Computed values

1. trigonal Ce$_2$Si$_2$IBr in P3m1, No. 156: r²SCAN+rVV10 net moment 0.00 μB per atom
2. sulphotsumoite (Bi$_3$Te$_2$S): r²SCAN+rVV10 nearest neighbours (Bi–S) 3.00 Å, nearest neighbours (Bi–Bi) 3.01 Å, nearest neighbours (Bi–Te) 3.04 Å